{"compound": "AlZr₂N MAX phase", "method": "DFT (PBE)", "DOS near EF (about ±0.4 eV) [states/eV per atom]": 0.382}